{"compound": "CuAl2Se4", "space_group": "I-42m", "method": "r2SCAN", "Al–Se nearest-neighbor distance [angstrom]": 2.40, "Cu–Se nearest-neighbor distance [angstrom]": 2.42}
{"compound": "NbPt5", "space_group": "Cmmm", "method": "r2SCAN", "Nb–Pt nearest-neighbor distance [angstrom]": 2.73, "distance between nearest platinum atoms [angstrom]": 2.75}
{"compound": "ordered Sr0.75Ca0.25Sn4", "space_group": "Imm2", "method": "r2SCAN", "distance between nearest tin atoms [angstrom]": 2.89, "Ca–Sn nearest-neighbor distance [angstrom]": 3.38, "Sr–Sn nearest-neighbor distance [angstrom]": 3.46}
{"compound": "hexagonal perovskite Ba3MgRu2O9", "method": "r2SCAN", "Ru–O nearest-neighbor distance [angstrom]": 1.90, "Mg–O nearest-neighbor distance [angstrom]": 2.08, "Ba–O nearest-neighbor distance [angstrom]": 2.89}
{"compound": "Mg4Al5", "space_group": "P6_3/mmc", "method": "r2SCAN", "distance between nearest aluminum atoms [angstrom]": 2.59, "Mg–Al nearest-neighbor distance [angstrom]": 2.82}
{"compound": "Pd12Cu6Bi", "space_group": "R-3", "method": "r2SCAN", "distance between nearest palladium atoms [angstrom]": 2.64, "Pd–Cu nearest-neighbor distance [angstrom]": 2.65, "Pd–Bi nearest-neighbor distance [angstrom]": 2.80}
{"compound": "CaMg2Al2", "space_group": "I4/mmm", "method": "r2SCAN", "distance between nearest aluminum atoms [angstrom]": 2.55, "Mg–Al nearest-neighbor distance [angstrom]": 2.86, "Ca–Al nearest-neighbor distance [angstrom]": 3.37}
{"compound": "Ac3Nb2N5S2", "space_group": "I4/mmm", "method": "r2SCAN", "Nb–N nearest-neighbor distance [angstrom]": 1.96, "Ac–N nearest-neighbor distance [angstrom]": 2.76, "Nb–S nearest-neighbor distance [angstrom]": 2.82}